1. Co86Zr8B6 glass: r²SCAN (remark: a learned potential made the glass) harmonic heat capacity at 500 K 0.410 J g⁻¹ K⁻¹, harmonic heat capacity at 600 K 0.415 J g⁻¹ K⁻¹
2. ordered In0.5Al0.5S (C2/m, #12): r2SCAN+rVV10 (remark: without LO-TO splitting) top zone-centre optical mode 510 1/cm
3. V2ZrC2 (Immm, #71): WC ΔH_f -0.73 eV/atom
4. Cu5Pd4Ge (P-1, #2): r²SCAN spectral reflectance R(λ) at 450 nm 55 %, spectral reflectance R(λ) at 550 nm 62 %, spectral reflectance R(λ) at 633 nm 65 %, spectral reflectance R(λ) at 650 nm 65 %
5. C9H5Cl3N2O (P21/c, #14): r2SCAN+rVV10 occupation n_2p per N atom 3.4, normalized first moment of the occupied N 2p projected density of states about the VBM -3.51 eV, occupation n_3p per Cl atom 5.1, normalized first moment of the occupied Cl 3p projected density of states about the VBM -2.60 eV
6. BaSb2O4 (C2/m): r2SCAN+rVV10 shifted to the HSE06 gap E_onset (direct absorption, α = 1/μm) 4.30 eV, theoretical blueshift of the absorption onset from the bandgap 0.23 eV, E_onset (direct absorption, α = 10/μm) 4.52 eV, linear absorption coefficient (direct transitions, 589 nm) 0.00 per μm, ideal solar cell efficiency for a 0.5 μm thick absorber with direct absorption only 0.0 %
7. Y4CN (Imma, #74): r²SCAN B_0 79 GPa
8. P6/mmm ScB2(0001) on R-3m GeSb2Te4(0001): r2SCAN+rVV10 shortest interfacial contact distance 2.71 Å, interface dipole (ID) -0.115 eV
9. C20H16FeN6O10 (P-1, #2): r2SCAN+rVV10 effective mass of electrons 4.70 m0
10. MgKI3 (Pnma, #62): the Bethe-Salpeter equation (on r2SCAN's bands, from G0W0's gap) theoretical first bright exciton energy (based on the G0W0 gap) 4.95 eV
11. AlLiFr2F6 (P-3m1, #164): r²SCAN unit-cell parameter a 6.341 Å, lattice parameter c 4.992 Å
12. CuAlOSe (P4/nmm): r²SCAN ΔH_f -1.22 eV/atom